## YAl3N4 (space group Cm, no. 8)
DFT (r2SCAN) results
bulk modulus K: 168 GPa

## Y3As2Se (space group Immm, no. 71)
DFT (r2SCAN) results
bulk modulus K: 83 GPa